Calculated properties

Calculations on MgSiAs2 (magnesium silicon arsenide) in Pna21, orthorhombic with PET-MAD-S 1.6 (machine-learned potential) yield a unit cell volume of 377.2 Å³ and a number of formula units Z of 4.
Calculations on W2S3Se in Pmm2, orthorhombic with PBE+D3(BJ) yield a unit cell volume of 216.2 Å³ and a number of formula units Z of 2.